Calculated properties

* monoclinic IrS4 (P21/c, monoclinic): r2SCAN+rVV10 lightness in the CIE L*a*b* color space 62, CIELAB a* (+ red, − green) -3, b* coordinate in CIELAB colour space -1, C* 3
* Am4OBr6 (P63mc): r2SCAN+rVV10 ⟨q_Bader⟩(Am) 1.49 e, ⟨q_Bader⟩(O) -1.38 e, ⟨q_Bader⟩(Br) -0.76 e
* fcc Pt(110) on top of tetragonal Sm2O2Te(103): r2SCAN+rVV10 with HSE06 band edges (remark: this method failed a lab check: a barrier's change between two metals on one substrate; 4f levels left out) n-type SBH 1.18 eV, p-type SBH 0.849 eV
* CaTi2O4 (Cmcm), (100) surface, ending in CaTi2O4 over CaTi2O4: r2SCAN+U E_vac − E_HOMO of the slab 3.05 eV, azimuthally averaged tensile surface stress -0.2 N/m
* SeOF2 (Pca21): HSE06+D3(BJ) lowest optical phonon frequency at Γ (imaginary shown as negative) 43.08 1/cm
* orthorhombic Cu3SnO5 (P212121, orthorhombic): r2SCAN+U maximum atomic magnetic moment μ_max 0.71 Bohr magnetons, saturation magnetisation μ_0M_s 0.00 T, magnetic energy difference ΔE = E_other − E_FM (lowest-energy other order) -6 meV per magnetic atom
* Pt3Cu3Al2 (Pmmm): r2SCAN meta-GGA (remark: metallic, and in good metals electrons carry most of the heat) B/G 2.43, longitudinal wave speed c_L 4.89 km s⁻¹, speed of sound (transverse waves) 2.52 km s⁻¹, average sound velocity 2.82 km s⁻¹, Debye temp. 354 K, minimum lattice thermal conductivity 0.98 W m-1 K-1
* monoclinic NbMoSi4 (C2/m, monoclinic): r2SCAN+D3(BJ) cell volume per atom 13.8 Å^3/atom
* monoclinic Zr3Cu4Al2 (C2/m, monoclinic): r2SCAN meta-GGA C44 71.9 GPa, C55 45.6 GPa, C66 54.0 GPa, C15 -13.6 GPa, C25 6.6 GPa, C35 -11.2 GPa
* orthorhombic BaAu2SnS4 (I222, orthorhombic): PET-OMat-S (machine-learned potential) G_H 8.77 GPa, E_VRH 23.59 GPa, Poisson's ratio (Voigt–Reuss–Hill average) 0.344, longitudinal sound speed in the polycrystalline material 2.515 km s⁻¹, S-wave velocity of the polycrystalline material 1.226 km s⁻¹, θ_D^el 135.6 K
* a-Fe0.5Cr0.35B0.15: r2SCAN meta-GGA (remark: a learned potential made the glass) mass density ρ_m 7.00 g cm⁻³
* Rb4La3BiS8 (R-3m): r2SCAN shifted to the HSE06 gap + SOC long-wavelength index of refraction 2.28, electronic contribution to the dielectric constant 5.18, n(589 nm) 2.44, zero-frequency electronic birefringence Δn(0) 0.152, birefringence Δn at 589 nm 0.210, constringence 8.7
* monoclinic MgPSeS2 (C2/m, monoclinic): HSE06 hybrid DFT calculated monolayer bandgap E_g 3.57 eV
* rhombohedral MgZn17In (R3m, rhombohedral): r2SCAN meta-GGA intraband plasma frequency 6.00 eV, square root of the mean-square Fermi velocity 8.40 ×10⁵ m/s, electrical resistivity times electron MFP 12.4 ×10⁻¹⁶ Ω m², smallest intraband plasma frequency 5.88 eV, largest principal value of ω_p 6.06 eV, ρλ product along the best axis 12.3 ×10⁻¹⁶ Ω m²
* tetragonal SrMg3TiN4 (I41/a, tetragonal), substitutional aluminum impurity at the titanium site: HSE06 hybrid DFT (remark: further charges may be stable) acceptor level (0/-) above E_v 0.47 eV, acceptor level (0/-) below E_c 3.13 eV
* Ca(001) on an Al-terminated Nb2AlC(0001) substrate: r2SCAN+rVV10 work of separation (WoS) 1.66 J/m2, W_ad (capped at 2γ_metal) 1.10 J/m2, equilibrium wetting angle θ_eq 0 deg, interface spacing 2.31 angstrom
* triclinic Cr3W3Os2S8 (P1, triclinic): MACE-MPA-0 (machine-learned potential) formation enthalpy -0.27 eV per atom
* ZnCd3P8 (P1): DFT-LDA (remark: doubtful: it includes the strain energy of another functional's geometry) CdP2–ZnP2 mixing energy (Pna21 endmembers as reference) 9.887 meV/atom
* trigonal Si3BC3S (P-3m1, trigonal): r2SCAN+rVV10 compression modulus 108 GPa
* Ag4Se (P-6): r2SCAN+rVV10 cell volume per atom 19.8 Å^3/atom
* tetragonal Ag2MgSbSe4 (I-4, tetragonal): r2SCAN+rVV10 intraband plasma frequency 1.42 eV, square root of the mean-square Fermi velocity 2.06 ×10⁵ m/s, electrical resistivity times electron MFP 56.0 ×10⁻¹⁶ Ω m², smallest intraband plasma frequency 0.81 eV, largest principal value of ω_p 1.65 eV, ρλ product along the best axis 42.3 ×10⁻¹⁶ Ω m²
* tetragonal BaMg4GeSi2 (P4/mmm, tetragonal): HSE06 hybrid DFT cell volume per atom 22.9 Å^3/atom
* glassy Ta0.71Ge0.05Te0.24O2.35: r2SCAN+rVV10 (remark: a learned potential made the glass; this method failed its lab check; its conductivities tend to be low) Allen-Feldman thermal conductivity at 600 K 0.719 W m-1 K-1
* monoclinic La4TeSe3S2 (Pm, monoclinic): DFT-LDA (remark: doubtful: it includes the strain energy of another functional's geometry) formation enthalpy -1.81 eV per atom